- V2OF5 (C2): r2SCAN magnetic moment 3.00 μB/formula unit
- Ge2As2Te5 (P-3m1): rev-vdW-DF2 total magnetic moment 0.00 μB/formula unit
- BiMnO3 (C2/c): r2SCANh magnetic moment 4.0 μB/formula unit
- LaBe2H7 (C2/m): r2SCAN total magnetization per formula unit 0.00 Bohr magnetons
- CuBaSe2 (Cmce): r2SCAN magnetic moment 0.00 μB per formula unit
- Os2PuSi2 (I4/mmm): PBEsol+SOC total spin moment per formula unit 4.33 μB
- InNaO (C2/m): r2SCAN total magnetic moment 0.00 μB/formula unit
- Sn2NaF9 (P-3c1): r2SCAN net magnetic moment 0.00 μB per formula unit
- CrAgTe2 (Cm): rMGGAC (remark: not the ground state) net moment 0.00 μB/formula unit
- GaNi4Fe3 (I4/mmm): r2SCAN magnetic moment 11.2 μB/formula unit
- La6Sc4Ga3Al2BO24 (I-42d): HSE06 total magnetization per formula unit 0.00 Bohr magnetons
- MoVSe2Te2 (P3m1): rev-vdW-DF2 (remark: another spin order may be lower) total spin moment per formula unit 0.80 μB